According to hybrid DFT (HSE06), a-Ge<sub>30</sub>Si<sub>15</sub>Se<sub>49.5</sub>S<sub>5.5</sub> (remark: a learned potential made the glass) has a computed electronic gap not counting tail states of 2.269 eV.